First-principles data

We ran HSE06 with spin–orbit coupling on free carriers (electrons) in calcium cyanamide (CaCN₂) [R3̄m] and found that its thermoelectric power at 600 K and a carrier density of 1e+18 cm⁻³ is -522 μV/K, its thermoelectric power at 600 K and a carrier density of 1e+19 cm⁻³ is -326 μV/K, its thermoelectric power at 600 K and a carrier density of 1e+20 cm⁻³ is -146 μV/K and its thermoelectric power at 600 K and a carrier density of 1e+21 cm⁻³ is -68 μV/K.
When p-type carriers in Cu₂CaF₈ [I422] is calculated with HSE06 with spin–orbit coupling (remark: The holes are so heavy that they may hop rather than move in bands, which the calculation assumes), the thermoelectric power at 600 K and a carrier density of 1e+18 cm⁻³ is 842 μV/K and the thermoelectric power at 600 K and a carrier density of 1e+19 cm⁻³ is 644 μV/K.
We ran HSE06 with spin–orbit coupling on free carriers (electrons) in Ag₃NSeO₃ [R3c] and found that its thermoelectric power at 600 K and a carrier density of 1e+18 cm⁻³ is -477 μV/K, its thermoelectric power at 600 K and a carrier density of 1e+19 cm⁻³ is -282 μV/K and its thermoelectric power at 600 K and a carrier density of 1e+20 cm⁻³ is -112 μV/K.
We ran HSE06 with spin–orbit coupling on free carriers (electrons) in Sc₃LaS₆ [P2₁/m] and found that its thermoelectric power at 600 K and a carrier density of 1e+18 cm⁻³ is -541 μV/K, its thermoelectric power at 600 K and a carrier density of 1e+19 cm⁻³ is -344 μV/K, its thermoelectric power at 600 K and a carrier density of 1e+20 cm⁻³ is -159 μV/K and its thermoelectric power at 600 K and a carrier density of 1e+21 cm⁻³ is -32 μV/K.